DFT results

## Si8Ge7S in R3m, far pair
CHGNet 0.3.0 (machine-learned potential) results
defect pairing energy (negative when pairing is favourable): 0.038 eV